AgCrO4V (Pmma) / r2SCAN+U (remark: the magnetic order is undecided) / total magnetic moment per atom 0.57 μB per atom
F5MnZn (C2/c) / r2SCAN+U / total magnetic moment per atom 0.00 μB per atom